DFT results

compound & space group & case & functional & result & experimental value \\
\hline
SnFe3Ge2 & P6/mmm & -1% uniaxial strain along [11-20] & r2SCAN & c-axis lattice parameter 4.051 angstrom; density ρ 7.631 g/cc; average nearest-neighbour interatomic distance 2.525 angstrom; minimum first-shell distance around Fe 2.515 angstrom; largest Fe–ligand distance in the first coordination shell 2.595 angstrom; average lateral strain 0.206 % & - \\
ZnWN2 & P63/mmc & -0.75% biaxial strain in the (10-10) plane & r2SCAN & c-axis lattice parameter 10.71 angstrom; density ρ 11.76 g/cc; average nearest-neighbour interatomic distance 2.130 angstrom; minimum first-shell distance around N 2.118 angstrom; largest N–ligand distance in the first coordination shell 2.184 angstrom; perpendicular strain ε⊥ along the (10-10) normal 0.449 % & - \\
6H-SiC & P63mc & -1% biaxial strain in the (10-10) plane & r2SCAN & c-axis lattice parameter 14.96 angstrom; density ρ 3.277 g/cc; average nearest-neighbour interatomic distance 1.873 angstrom; minimum first-shell distance around Si 1.872 angstrom; largest Si–ligand distance in the first coordination shell 1.883 angstrom; perpendicular strain ε⊥ along the (10-10) normal 0.320 % & unstrained SiC (6H, P63mc): a = 3.081, c = 15.17 Å (298 K), density 3.21 g/cm³ (calculated from cell, X-ray) \\
GaPO4 & I-4 & +0.5% uniaxial strain along [110] & HSE06 & c-axis lattice parameter 7.436 angstrom; density ρ 2.941 g/cc; average nearest-neighbour interatomic distance 1.575 angstrom; minimum first-shell distance around Ga 1.819 angstrom; largest Ga–ligand distance in the first coordination shell 1.819 angstrom; average lateral strain -0.074 % & unstrained GaPO4 (trigonal, P3121): density 3.567 g/cm³ \\
CaWMnP2 & I-4m2 & +2% uniaxial strain along [100] & PBEsol & c-axis lattice parameter 10.45 angstrom; density ρ 6.986 g/cc; average nearest-neighbour interatomic distance 2.503 angstrom; minimum first-shell distance around W 2.366 angstrom; largest W–ligand distance in the first coordination shell 2.379 angstrom; average lateral strain -0.791 % & - \\
CuCd2GaSe4 & I-4 & -1.2% biaxial strain in the (110) plane & HSE06 & c-axis lattice parameter 11.52 angstrom; density ρ 5.592 g/cc; average nearest-neighbour interatomic distance 2.478 angstrom; minimum first-shell distance around Ga 2.418 angstrom; largest Ga–ligand distance in the first coordination shell 2.426 angstrom; perpendicular strain ε⊥ along the (110) normal 1.040 % & - \\